Calculated properties

Compound & Symmetry & Theory & Result \\
\hline
cubic Ir1 Ni7 & Fm$\bar{3}$m & GGA-PBEsol & unit cell volume 350.9 Å³; number of atoms in the cell 32 \\
Cu3Cd2Zn & R-3m & r²SCAN+rVV10 & unit cell volume (hexagonal axes) 260.1 Å³; number of formula units Z 3 \\
AuCu & Pm-3m & vdW-DF-cx & unit cell volume (2 atoms) 28.92 Å³ \\
tetragonal Ba1 Cs2 Ge4 & P$\bar{4}$m2 & r²SCAN+rVV10 & unit cell volume (7 atoms) 254.8 Å³; volume per atom 36.40 Å³ \\
trigonal Nb2 O9 Pb3 Sr1 & P$\bar{3}$m1 & SG4 & unit cell volume 234.6 Å³; number of atoms in the cell 15 \\
CoSbS & P21/c & GGA-PBEsol & unit cell volume (Z = 4) 197.6 Å³ \\
orthorhombic F1 Nb1 O2 & Pma2 & r²SCAN+rVV10 & unit cell volume (Z = 2) 119.4 Å³; volume per atom 14.92 Å³ \\
Li5VO2F4 & P-3m1 & HSE06 hybrid DFT & unit cell volume (Z = 1) 101.0 Å³ \\
Cs2AgIrCl6 & Fm-3m & GGA-PBEsol & unit cell volume (40 atoms) 1013 Å³; volume per atom 25.32 Å³ \\
monoclinic Au2 Cu1 Ge1 P2 & Cc & r²SCAN+rVV10 & unit cell volume 463.9 Å³; number of formula units Z 4 \\
trigonal I1 P1 Zr1 & P3m1 & MACE-MPA-0+D3(BJ) (machine-learned potential) & unit cell volume 84.01 Å³; number of formula units Z 1 \\
orthorhombic Ge3 S4 Sn1 & Pmmm & r2SCAN meta-GGA & unit cell volume 166.8 Å³; number of formula units Z 1; volume per atom 20.85 Å³ \\
AlNbO4 & F-43m & PET-OMat-S (machine-learned potential) & unit cell volume (Z = 4) 585.1 Å³ \\
monoclinic SrC$_{2}$ & - & HSE06 hybrid DFT & unit cell volume (Z = 4) 231.0 Å³ \\
monoclinic Al1 As4 Ga3 In2 P2 & Cm & GFN1-xTB (tight binding) & unit cell volume (Z = 2) 568.2 Å³ \\
monoclinic As1 Ca2 O6 Ru1 & C2/m & GGA-PBEsol & unit cell volume (20 atoms) 219.6 Å³ \\
Ba2MgSn6 & P-3m1 & r2SCAN meta-GGA & unit cell volume 274.1 Å³; number of formula units Z 1; volume per atom 30.45 Å³ \\
trigonal Br2 Pb3 Se3 Sn1 & P3m1 & r²SCAN+rVV10 & unit cell volume (9 atoms) 274.5 Å³ \\
orthorhombic Ga1 Pt1 & Pnma & GGA-PBEsol & unit cell volume 129.4 Å³; number of formula units Z 4 \\
monoclinic C$_{16}$H$_{14}$Cl$_{2}$CuN$_{4}$S$_{2}$ & P2$_{1}$/c & r²SCAN+rVV10 & unit cell volume 864.2 Å³; number of atoms in the cell 78 \\
orthorhombic Co3 La2 & Cmce & MACE-MPA-0 (machine-learned potential) & unit cell volume 384.8 Å³; number of atoms in the cell 20 \\
monoclinic S2 Sn1 Sr1 & P2$_{1}$/m & r2SCAN meta-GGA & unit cell volume (8 atoms) 214.0 Å³ \\
monoclinic ordered CuCNTe$_{0.5}$S$_{0.5}$ & Pm & r2SCAN meta-GGA & unit cell volume (8 atoms) 159.8 Å³ \\
rhombohedral Ta3 Ti1 V6 W2 & R3m & HSE06 hybrid DFT & unit cell volume (hexagonal axes) 549.2 Å³; number of atoms in the cell 36 \\